Simulation summary

C2H6Ag2N12 (space group No. 15), conduction electrons by r2SCAN with spin–orbit coupling (remark: The undoped crystal's own electrons and holes change the coefficient by 10 μV/K or more up to 10¹⁹ per cm³ at 600 K and up to 10²⁰ at 900 K, and the second set's often at heavier doping and lower temperature too. Those values, of which some even have their sign reversed, hang on the gap, and on giving electrons and holes the same relaxation time. r2SCAN usually makes a gap too narrow. HSE06 gives these bands a gap of 1.70 eV; The electrons are so heavy that they may hop rather than move in bands, which the calculation assumes) -> Seebeck coefficient (1e+19 cm⁻³ doping, 600 K) -549 μV K⁻¹, Seebeck coefficient (1e+20 cm⁻³ doping, 600 K) -367 μV K⁻¹, Seebeck coefficient (1e+21 cm⁻³ doping, 600 K) -161 μV K⁻¹
Ag2TeS (space group Cmc21), electrons by r2SCAN with spin–orbit coupling (remark: The undoped crystal's own electrons and holes change the coefficient by 10 μV/K or more up to 10²⁰ per cm³ at 300 K, up to 10²¹ at 600 K and up to 10²¹ at 900 K, and the second set's often at heavier doping and lower temperature too. Those values hang on the overlap, and on giving electrons and holes the same relaxation time. r2SCAN can close a real gap. HSE06 gives these bands no gap) -> Seebeck coefficient (1e+18 cm⁻³ doping, 600 K) -30 μV K⁻¹, Seebeck coefficient (1e+19 cm⁻³ doping, 600 K) -30 μV K⁻¹, Seebeck coefficient (1e+20 cm⁻³ doping, 600 K) -31 μV K⁻¹, Seebeck coefficient (1e+21 cm⁻³ doping, 600 K) -32 μV K⁻¹
ordered BaZr0.5Ti0.5N2 (space group No. 99), hole carriers by r2SCAN with spin–orbit coupling (remark: The undoped crystal's own electrons and holes change the coefficient by 10 μV/K or more up to 10¹⁸ per cm³ at 900 K, and the second set's often at heavier doping and lower temperature too. Those values hang on the gap, and on giving electrons and holes the same relaxation time. r2SCAN usually makes a gap too narrow. HSE06 gives these bands a gap of 1.86 eV) -> Seebeck coefficient (1e+18 cm⁻³ doping, 600 K) 685 μV K⁻¹, Seebeck coefficient (1e+19 cm⁻³ doping, 600 K) 488 μV K⁻¹, Seebeck coefficient (1e+20 cm⁻³ doping, 600 K) 299 μV K⁻¹, Seebeck coefficient (1e+21 cm⁻³ doping, 600 K) 148 μV K⁻¹
InSiTe (space group No. 166), hole carriers by HSE06 with spin–orbit coupling -> Seebeck coefficient (1e+18 cm⁻³ doping, 600 K) 470 μV K⁻¹, Seebeck coefficient (1e+19 cm⁻³ doping, 600 K) 276 μV K⁻¹, Seebeck coefficient (1e+20 cm⁻³ doping, 600 K) 112 μV K⁻¹
Bi3SbTe6 (space group R-3m), electrons by r2SCAN with spin–orbit coupling (remark: The undoped crystal's own electrons and holes change the coefficient by 10 μV/K or more up to 10¹⁹ per cm³ at 300 K, up to 10¹⁹ at 600 K and up to 10²⁰ at 900 K, and the second set's often at heavier doping and lower temperature too. Those values, of which some even have their sign reversed, hang on the gap, and on giving electrons and holes the same relaxation time. r2SCAN usually makes a gap too narrow. HSE06 gives these bands a gap of 0.12 eV) -> Seebeck coefficient (1e+18 cm⁻³ doping, 600 K) 23 μV K⁻¹, Seebeck coefficient (1e+19 cm⁻³ doping, 600 K) -33 μV K⁻¹, Seebeck coefficient (1e+20 cm⁻³ doping, 600 K) -97 μV K⁻¹
h-magnesia (space group No. 194), conduction electrons by r2SCAN with spin–orbit coupling -> Seebeck coefficient (1e+18 cm⁻³ doping, 600 K) -458 μV K⁻¹, Seebeck coefficient (1e+19 cm⁻³ doping, 600 K) -264 μV K⁻¹, Seebeck coefficient (1e+20 cm⁻³ doping, 600 K) -100 μV K⁻¹
zinc hydrazinecarboxylate (space group No. 7), hole carriers by HSE06 with spin–orbit coupling -> Seebeck coefficient (1e+18 cm⁻³ doping, 600 K) 764 μV K⁻¹, Seebeck coefficient (1e+19 cm⁻³ doping, 600 K) 566 μV K⁻¹, Seebeck coefficient (1e+20 cm⁻³ doping, 600 K) 370 μV K⁻¹, Seebeck coefficient (1e+21 cm⁻³ doping, 600 K) 182 μV K⁻¹
GaAlS3 (space group No. 9), hole carriers by HSE06 with spin–orbit coupling -> Seebeck coefficient (1e+18 cm⁻³ doping, 600 K) 716 μV K⁻¹, Seebeck coefficient (1e+19 cm⁻³ doping, 600 K) 517 μV K⁻¹, Seebeck coefficient (1e+20 cm⁻³ doping, 600 K) 320 μV K⁻¹, Seebeck coefficient (1e+21 cm⁻³ doping, 600 K) 135 μV K⁻¹
Mg6TiO8 (space group Fm-3m), holes by HSE06 with spin–orbit coupling -> Seebeck coefficient (1e+18 cm⁻³ doping, 600 K) 849 μV K⁻¹, Seebeck coefficient (1e+19 cm⁻³ doping, 600 K) 651 μV K⁻¹, Seebeck coefficient (1e+20 cm⁻³ doping, 600 K) 452 μV K⁻¹, Seebeck coefficient (1e+21 cm⁻³ doping, 600 K) 254 μV K⁻¹
calcium peroxide (space group No. 71), hole carriers by HSE06 with spin–orbit coupling -> Seebeck coefficient (1e+18 cm⁻³ doping, 600 K) 706 μV K⁻¹, Seebeck coefficient (1e+19 cm⁻³ doping, 600 K) 508 μV K⁻¹, Seebeck coefficient (1e+20 cm⁻³ doping, 600 K) 314 μV K⁻¹, Seebeck coefficient (1e+21 cm⁻³ doping, 600 K) 147 μV K⁻¹
ordered Sr0.75Ca0.25S (space group No. 65), conduction electrons by HSE06 with spin–orbit coupling -> Seebeck coefficient (1e+18 cm⁻³ doping, 600 K) -585 μV K⁻¹, Seebeck coefficient (1e+19 cm⁻³ doping, 600 K) -388 μV K⁻¹, Seebeck coefficient (1e+20 cm⁻³ doping, 600 K) -199 μV K⁻¹, Seebeck coefficient (1e+21 cm⁻³ doping, 600 K) -63 μV K⁻¹
Lu3NbO7 (space group No. 2), conduction electrons by r2SCAN with spin–orbit coupling -> Seebeck coefficient (1e+18 cm⁻³ doping, 600 K) -727 μV K⁻¹, Seebeck coefficient (1e+19 cm⁻³ doping, 600 K) -529 μV K⁻¹, Seebeck coefficient (1e+20 cm⁻³ doping, 600 K) -332 μV K⁻¹, Seebeck coefficient (1e+21 cm⁻³ doping, 600 K) -144 μV K⁻¹
C10H14CdN4O4 (space group No. 2), conduction electrons by r2SCAN with spin–orbit coupling -> Seebeck coefficient (1e+18 cm⁻³ doping, 600 K) -742 μV K⁻¹, Seebeck coefficient (1e+19 cm⁻³ doping, 600 K) -543 μV K⁻¹, Seebeck coefficient (1e+20 cm⁻³ doping, 600 K) -344 μV K⁻¹, Seebeck coefficient (1e+21 cm⁻³ doping, 600 K) -145 μV K⁻¹
Cs2(N3)Br (space group P4/mbm), holes by HSE06 with spin–orbit coupling -> Seebeck coefficient (1e+18 cm⁻³ doping, 600 K) 727 μV K⁻¹, Seebeck coefficient (1e+19 cm⁻³ doping, 600 K) 528 μV K⁻¹, Seebeck coefficient (1e+20 cm⁻³ doping, 600 K) 330 μV K⁻¹, Seebeck coefficient (1e+21 cm⁻³ doping, 600 K) 138 μV K⁻¹
BaSrTa2O7 (space group Immm), holes by r2SCAN with spin–orbit coupling -> Seebeck coefficient (1e+18 cm⁻³ doping, 600 K) 724 μV K⁻¹, Seebeck coefficient (1e+19 cm⁻³ doping, 600 K) 526 μV K⁻¹, Seebeck coefficient (1e+20 cm⁻³ doping, 600 K) 328 μV K⁻¹, Seebeck coefficient (1e+21 cm⁻³ doping, 600 K) 140 μV K⁻¹
MgZnS2 (space group Pmn21), electrons by HSE06 with spin–orbit coupling -> Seebeck coefficient (1e+18 cm⁻³ doping, 600 K) -401 μV K⁻¹, Seebeck coefficient (1e+19 cm⁻³ doping, 600 K) -210 μV K⁻¹, Seebeck coefficient (1e+20 cm⁻³ doping, 600 K) -69 μV K⁻¹